Crystal  Space group  Case  Functional  Remark  Result
CuAlSnS4  Imma  electrons  r2SCAN with spin–orbit coupling  The undoped crystal's own electrons and holes change the coefficient by 10 μV/K or more up to 10¹⁹ per cm³ at 900 K, and the second set's often at heavier doping and lower temperature too. Those values hang on the gap, and on giving electrons and holes the same relaxation time. r2SCAN usually makes a gap too narrow. HSE06 gives these bands a gap of 1.46 eV  Seebeck coefficient S at T = 900 K and doping concentration 1e+18 cm⁻³ -286 μV/K; Seebeck coefficient S at T = 900 K and doping concentration 1e+19 cm⁻³ -424 μV/K; Seebeck coefficient S at T = 900 K and doping concentration 1e+20 cm⁻³ -254 μV/K; Seebeck coefficient S at T = 900 K and doping concentration 1e+21 cm⁻³ -87 μV/K
orthorhombic monoammine yttrium borohydride (Y(NH₃)(BH₄)₃)  Cmc2₁, orthorhombic  electron carriers  r2SCAN with spin–orbit coupling  -  Seebeck coefficient S at T = 900 K and doping concentration 1e+18 cm⁻³ -676 μV/K; Seebeck coefficient S at T = 900 K and doping concentration 1e+19 cm⁻³ -477 μV/K; Seebeck coefficient S at T = 900 K and doping concentration 1e+20 cm⁻³ -279 μV/K; Seebeck coefficient S at T = 900 K and doping concentration 1e+21 cm⁻³ -90 μV/K
rhombohedral antimony selenide (Sb₂Se₃)  R3̄c, rhombohedral  mobile holes (h⁺)  r2SCAN with spin–orbit coupling  The undoped crystal's own electrons and holes change the coefficient by 10 μV/K or more up to 10¹⁸ per cm³ at 300 K, up to 10¹⁹ at 600 K and up to 10²⁰ at 900 K, and the second set's often at heavier doping and lower temperature too. Those values, of which some even have their sign reversed, hang on the gap, and on giving electrons and holes the same relaxation time. r2SCAN usually makes a gap too narrow. HSE06 gives these bands a gap of 0.30 eV  Seebeck coefficient S at T = 900 K and doping concentration 1e+18 cm⁻³ -32 μV/K; Seebeck coefficient S at T = 900 K and doping concentration 1e+19 cm⁻³ -8 μV/K; Seebeck coefficient S at T = 900 K and doping concentration 1e+20 cm⁻³ 86 μV/K
tetragonal Zn₅TeSe₄  I4̄m2, tetragonal  electron carriers  HSE06 with spin–orbit coupling  -  Seebeck coefficient S at T = 900 K and doping concentration 1e+18 cm⁻³ -383 μV/K; Seebeck coefficient S at T = 900 K and doping concentration 1e+19 cm⁻³ -196 μV/K; Seebeck coefficient S at T = 900 K and doping concentration 1e+20 cm⁻³ -68 μV/K
trigonal RbGeIO₆  P312, trigonal  mobile holes (h⁺)  r2SCAN with spin–orbit coupling  The holes are so heavy that they may hop rather than move in bands, which the calculation assumes  Seebeck coefficient S at T = 900 K and doping concentration 1e+18 cm⁻³ 918 μV/K; Seebeck coefficient S at T = 900 K and doping concentration 1e+19 cm⁻³ 720 μV/K; Seebeck coefficient S at T = 900 K and doping concentration 1e+20 cm⁻³ 522 μV/K; Seebeck coefficient S at T = 900 K and doping concentration 1e+21 cm⁻³ 323 μV/K
tetragonal Ag₂AlBSe₄  I4̄, tetragonal  mobile holes (h⁺)  r2SCAN with spin–orbit coupling  -  Seebeck coefficient S at T = 900 K and doping concentration 1e+18 cm⁻³ 784 μV/K; Seebeck coefficient S at T = 900 K and doping concentration 1e+19 cm⁻³ 586 μV/K; Seebeck coefficient S at T = 900 K and doping concentration 1e+20 cm⁻³ 388 μV/K; Seebeck coefficient S at T = 900 K and doping concentration 1e+21 cm⁻³ 194 μV/K
rhombohedral Ti₂FeNiSb₂  R3m, rhombohedral  mobile holes (h⁺)  r2SCAN with spin–orbit coupling  The undoped crystal's own electrons and holes change the coefficient by 10 μV/K or more up to 10¹⁹ per cm³ at 900 K, and the second set's often at heavier doping and lower temperature too. Those values hang on the gap, and on giving electrons and holes the same relaxation time. HSE06 gives these bands a gap of 1.50 eV  Seebeck coefficient S at T = 900 K and doping concentration 1e+18 cm⁻³ 338 μV/K; Seebeck coefficient S at T = 900 K and doping concentration 1e+19 cm⁻³ 591 μV/K; Seebeck coefficient S at T = 900 K and doping concentration 1e+20 cm⁻³ 424 μV/K; Seebeck coefficient S at T = 900 K and doping concentration 1e+21 cm⁻³ 236 μV/K
HfGeO4  I41/a  electrons  r2SCAN with spin–orbit coupling  -  Seebeck coefficient S at T = 900 K and doping concentration 1e+18 cm⁻³ -753 μV/K; Seebeck coefficient S at T = 900 K and doping concentration 1e+19 cm⁻³ -554 μV/K; Seebeck coefficient S at T = 900 K and doping concentration 1e+20 cm⁻³ -357 μV/K; Seebeck coefficient S at T = 900 K and doping concentration 1e+21 cm⁻³ -167 μV/K
trigonal YInTeO₆  P3̄1c, trigonal  mobile holes (h⁺)  r2SCAN with spin–orbit coupling  The holes are so heavy that they may hop rather than move in bands, which the calculation assumes  Seebeck coefficient S at T = 900 K and doping concentration 1e+18 cm⁻³ 908 μV/K; Seebeck coefficient S at T = 900 K and doping concentration 1e+19 cm⁻³ 710 μV/K; Seebeck coefficient S at T = 900 K and doping concentration 1e+20 cm⁻³ 511 μV/K; Seebeck coefficient S at T = 900 K and doping concentration 1e+21 cm⁻³ 313 μV/K
CuScAs2O7  C2  electrons  r2SCAN with spin–orbit coupling  The undoped crystal's own electrons and holes change the coefficient by 10 μV/K or more up to 10¹⁸ per cm³ at 600 K and up to 10¹⁹ at 900 K, and the second set's often at heavier doping and lower temperature too. Those values hang on the gap, and on giving electrons and holes the same relaxation time. r2SCAN usually makes a gap too narrow. HSE06 gives these bands a gap of 2.11 eV  Seebeck coefficient S at T = 900 K and doping concentration 1e+18 cm⁻³ -301 μV/K; Seebeck coefficient S at T = 900 K and doping concentration 1e+19 cm⁻³ -287 μV/K; Seebeck coefficient S at T = 900 K and doping concentration 1e+20 cm⁻³ -162 μV/K
tetragonal BeCdSn₂As₄  I4̄2m, tetragonal  mobile holes (h⁺)  HSE06 with spin–orbit coupling  -  Seebeck coefficient S at T = 900 K and doping concentration 1e+18 cm⁻³ 26 μV/K; Seebeck coefficient S at T = 900 K and doping concentration 1e+19 cm⁻³ 413 μV/K; Seebeck coefficient S at T = 900 K and doping concentration 1e+20 cm⁻³ 251 μV/K; Seebeck coefficient S at T = 900 K and doping concentration 1e+21 cm⁻³ 106 μV/K
Zn2In2S5  P63mc  electrons  r2SCAN with spin–orbit coupling  The undoped crystal's own electrons and holes change the coefficient by 10 μV/K or more up to 10¹⁸ per cm³ at 600 K and up to 10¹⁹ at 900 K, and the second set's often at heavier doping and lower temperature too. Those values hang on the gap, and on giving electrons and holes the same relaxation time. r2SCAN usually makes a gap too narrow. HSE06 gives these bands a gap of 0.85 eV  Seebeck coefficient S at T = 900 K and doping concentration 1e+18 cm⁻³ -138 μV/K; Seebeck coefficient S at T = 900 K and doping concentration 1e+19 cm⁻³ -195 μV/K; Seebeck coefficient S at T = 900 K and doping concentration 1e+20 cm⁻³ -92 μV/K
monoclinic SrCa₃Sn₄O₁₂  Pm, monoclinic  electron carriers  HSE06 with spin–orbit coupling  -  Seebeck coefficient S at T = 900 K and doping concentration 1e+18 cm⁻³ -513 μV/K; Seebeck coefficient S at T = 900 K and doping concentration 1e+19 cm⁻³ -317 μV/K; Seebeck coefficient S at T = 900 K and doping concentration 1e+20 cm⁻³ -139 μV/K
Be2Si2As3P  C2  holes  HSE06 with spin–orbit coupling  -  Seebeck coefficient S at T = 900 K and doping concentration 1e+18 cm⁻³ 647 μV/K; Seebeck coefficient S at T = 900 K and doping concentration 1e+19 cm⁻³ 450 μV/K; Seebeck coefficient S at T = 900 K and doping concentration 1e+20 cm⁻³ 262 μV/K; Seebeck coefficient S at T = 900 K and doping concentration 1e+21 cm⁻³ 110 μV/K
hexagonal molybdenum sulfide selenide (MoSeS)  P6̄m2, hexagonal  mobile holes (h⁺)  r2SCAN with spin–orbit coupling  The undoped crystal's own electrons and holes change the coefficient by 10 μV/K or more up to 10¹⁸ per cm³ at 600 K and up to 10¹⁹ at 900 K, and the second set's often at heavier doping and lower temperature too. Those values hang on the gap, and on giving electrons and holes the same relaxation time. r2SCAN usually makes a gap too narrow. HSE06 gives these bands a gap of 0.97 eV  Seebeck coefficient S at T = 900 K and doping concentration 1e+19 cm⁻³ 357 μV/K; Seebeck coefficient S at T = 900 K and doping concentration 1e+20 cm⁻³ 281 μV/K; Seebeck coefficient S at T = 900 K and doping concentration 1e+21 cm⁻³ 124 μV/K
orthorhombic CaIr₂B₂  Fddd, orthorhombic  mobile holes (h⁺)  r2SCAN with spin–orbit coupling  The undoped crystal's own electrons and holes change the coefficient by 10 μV/K or more up to 10²¹ per cm³ at 300 K, up to 10²¹ at 600 K and up to 10²¹ at 900 K, and the second set's often at heavier doping and lower temperature too. Those values hang on the overlap, and on giving electrons and holes the same relaxation time. r2SCAN can close a real gap. HSE06 gives these bands no gap  Seebeck coefficient S at T = 900 K and doping concentration 1e+18 cm⁻³ 30 μV/K; Seebeck coefficient S at T = 900 K and doping concentration 1e+19 cm⁻³ 30 μV/K; Seebeck coefficient S at T = 900 K and doping concentration 1e+20 cm⁻³ 31 μV/K; Seebeck coefficient S at T = 900 K and doping concentration 1e+21 cm⁻³ 37 μV/K
trigonal LiCaGaF₆  P3̄1c, trigonal  mobile holes (h⁺)  HSE06 with spin–orbit coupling  The holes are so heavy that they may hop rather than move in bands, which the calculation assumes  Seebeck coefficient S at T = 900 K and doping concentration 1e+18 cm⁻³ 988 μV/K; Seebeck coefficient S at T = 900 K and doping concentration 1e+19 cm⁻³ 790 μV/K; Seebeck coefficient S at T = 900 K and doping concentration 1e+20 cm⁻³ 591 μV/K; Seebeck coefficient S at T = 900 K and doping concentration 1e+21 cm⁻³ 393 μV/K
monoclinic protactinium oxytribromide (PaOBr₃)  C2/m, monoclinic  mobile holes (h⁺)  r2SCAN with spin–orbit coupling  -  Seebeck coefficient S at T = 900 K and doping concentration 1e+18 cm⁻³ 756 μV/K; Seebeck coefficient S at T = 900 K and doping concentration 1e+19 cm⁻³ 558 μV/K; Seebeck coefficient S at T = 900 K and doping concentration 1e+20 cm⁻³ 361 μV/K; Seebeck coefficient S at T = 900 K and doping concentration 1e+21 cm⁻³ 173 μV/K
trigonal WMo₂Se₂S₄  P3m1, trigonal  mobile holes (h⁺)  HSE06 with spin–orbit coupling  -  Seebeck coefficient S at T = 900 K and doping concentration 1e+18 cm⁻³ 592 μV/K; Seebeck coefficient S at T = 900 K and doping concentration 1e+19 cm⁻³ 454 μV/K; Seebeck coefficient S at T = 900 K and doping concentration 1e+20 cm⁻³ 262 μV/K; Seebeck coefficient S at T = 900 K and doping concentration 1e+21 cm⁻³ 112 μV/K
AgHg2GaS4  I-42m  holes  HSE06 with spin–orbit coupling  -  Seebeck coefficient S at T = 900 K and doping concentration 1e+18 cm⁻³ 751 μV/K; Seebeck coefficient S at T = 900 K and doping concentration 1e+19 cm⁻³ 564 μV/K; Seebeck coefficient S at T = 900 K and doping concentration 1e+20 cm⁻³ 367 μV/K; Seebeck coefficient S at T = 900 K and doping concentration 1e+21 cm⁻³ 182 μV/K
TmAgSn  P63mc  electrons  r2SCAN with spin–orbit coupling  The undoped crystal's own electrons and holes change the coefficient by 10 μV/K or more up to 10²¹ per cm³ at 300 K, up to 10²¹ at 600 K and up to 10²¹ at 900 K, and the second set's often at heavier doping and lower temperature too. Those values hang on the overlap, and on giving electrons and holes the same relaxation time. r2SCAN can close a real gap. In the DFT code and without spin-orbit coupling, HSE06 gives these bands no gap  Seebeck coefficient S at T = 900 K and doping concentration 1e+18 cm⁻³ -31 μV/K; Seebeck coefficient S at T = 900 K and doping concentration 1e+19 cm⁻³ -32 μV/K; Seebeck coefficient S at T = 900 K and doping concentration 1e+20 cm⁻³ -33 μV/K; Seebeck coefficient S at T = 900 K and doping concentration 1e+21 cm⁻³ -35 μV/K
orthorhombic Na₅WO₄N  Cmc2₁, orthorhombic  mobile holes (h⁺)  r2SCAN with spin–orbit coupling  The holes are so heavy that they may hop rather than move in bands, which the calculation assumes  Seebeck coefficient S at T = 900 K and doping concentration 1e+18 cm⁻³ 924 μV/K; Seebeck coefficient S at T = 900 K and doping concentration 1e+19 cm⁻³ 725 μV/K; Seebeck coefficient S at T = 900 K and doping concentration 1e+20 cm⁻³ 527 μV/K; Seebeck coefficient S at T = 900 K and doping concentration 1e+21 cm⁻³ 330 μV/K
trigonal CsK₂Sc(PO₄)₂  P3̄m1, trigonal  electron carriers  HSE06 with spin–orbit coupling  -  Seebeck coefficient S at T = 900 K and doping concentration 1e+18 cm⁻³ -718 μV/K; Seebeck coefficient S at T = 900 K and doping concentration 1e+19 cm⁻³ -521 μV/K; Seebeck coefficient S at T = 900 K and doping concentration 1e+20 cm⁻³ -327 μV/K; Seebeck coefficient S at T = 900 K and doping concentration 1e+21 cm⁻³ -168 μV/K
orthorhombic Cs₂SnAs₂  Ibam, orthorhombic  electron carriers  HSE06 with spin–orbit coupling  -  Seebeck coefficient S at T = 900 K and doping concentration 1e+18 cm⁻³ -748 μV/K; Seebeck coefficient S at T = 900 K and doping concentration 1e+19 cm⁻³ -550 μV/K; Seebeck coefficient S at T = 900 K and doping concentration 1e+20 cm⁻³ -353 μV/K; Seebeck coefficient S at T = 900 K and doping concentration 1e+21 cm⁻³ -160 μV/K